1T-vanadium(IV) sulfide (scheme: MBD-FI, parts: layers) was studied in HSE06 without dispersion (on r2SCAN+rVV10's structures), where its HSE06 exfoliation energy without dispersion correction equals -4.4 meV Å⁻².